Computed values

We ran rVV10 on LaNiP (space group No. 194) and found that its average DOS within approximately ±0.4 eV of the Fermi level is 0.591 states/eV per atom.
We ran TM on Sc₄IrCo₂ (space group No. 166) and found that its average DOS within approximately ±0.4 eV of the Fermi level is 0.649 states/eV per atom.
We ran vdW-DF3-opt1 on Ti6ZnSn (space group P4/mmm) (-3% uniaxial strain along [001], other dimensions held) and found that its average DOS within approximately ±0.4 eV of the Fermi level is 1.302 states/eV per atom.
We ran DFT (PBEsol) on V₆MnCo (space group No. 65) (+1.5% biaxial strain parallel to (010), zero out-of-plane strain) and found that its average DOS within approximately ±0.4 eV of the Fermi level is 0.926 states/eV per atom, its E_strain is 8.971 meV atom⁻¹ and its half-trace of the in-plane stress tensor (compression negative) is 7.584 GPa.
We ran OFR2 on a neutral Si vacancy (V_Si) in SrZn₂AlSi (space group No. 107) (simulation box of 25 atoms) and found that its average DOS within approximately ±0.4 eV of the Fermi level is 0.316 states/eV per atom.
When a neutral S vacancy (V_S) (site 1 of 3) in Ce₃FeAlS₇ (space group No. 173) (simulation box of 24 atoms) is calculated with DFT (LDA), the average DOS within approximately ±0.4 eV of the Fermi level is 2.490 states/eV per atom, the spin polarization ratio near the Fermi energy is 51.94 %, the total magnetic moment per cell is 7.88 μB and the highest spin moment of any atom is 1.952 μB.
We ran DFT (PBEsol) on Ta₆VFe (space group No. 69) and found that its average DOS within approximately ±0.4 eV of the Fermi level is 1.034 states/eV per atom.
We ran DFT (LDA) on In5AlN3P3 (space group P3m1) and found that its average DOS within approximately ±0.4 eV of the Fermi level is 0.069 states/eV per atom.
We ran vdW-DF-cx on a neutral Ti-on-Au antisite in Ti4AuInN2 (space group P-6m2) (32-atom cell) and found that its average DOS within approximately ±0.4 eV of the Fermi level is 0.653 states/eV per atom.
We ran DFT (r2SCAN) on Zr₄TiMoN₆ (space group No. 156) and found that its average DOS within approximately ±0.4 eV of the Fermi level is 0.425 states/eV per atom.
When Hf6TiC5N2 (space group Cm) is calculated with N12 (remark: doubtful: the average over energy may be far from the value at the Fermi level itself, and can even change the other way), the average DOS within approximately ±0.4 eV of the Fermi level is 0.199 states/eV per atom.
We ran r2SCAN+D3(BJ) on a neutral In-on-Sc antisite in ScRhIn5 (space group P4/mmm) (28-atom cell) and found that its average DOS within approximately ±0.4 eV of the Fermi level is 0.356 states/eV per atom.